Calculated properties

Ba6S5F (C2/m) was studied in r²SCAN+rVV10, where its mean Bader basin volume (Ba) equals 28.4 Å³, its mean Bader basin volume (S) equals 35.8 Å³ and its mean Bader basin volume (F) equals 20.3 Å³.